Calculated properties

With r2SCAN meta-GGA, we obtain for tetragonal SrGa3Ge in I4mm an interband imaginary permittivity ε″ at 0.5 eV of 48, an interband imaginary permittivity ε″ at 0.75 eV of 38, an interband imaginary permittivity ε″ at 1 eV of 29, an interband imaginary permittivity ε″ at 1.25 eV of 25, an interband imaginary permittivity ε″ at 1.5 eV of 24 and an interband imaginary permittivity ε″ at 2 eV of 23.
Calculations on Ti6ZnGa2 in C2/m with r2SCAN meta-GGA yield an interband imaginary permittivity ε″ at 0.5 eV of 57, an interband imaginary permittivity ε″ at 0.75 eV of 45, an interband imaginary permittivity ε″ at 1 eV of 32, an interband imaginary permittivity ε″ at 1.25 eV of 25, an interband imaginary permittivity ε″ at 1.5 eV of 25 and an interband imaginary permittivity ε″ at 2 eV of 25.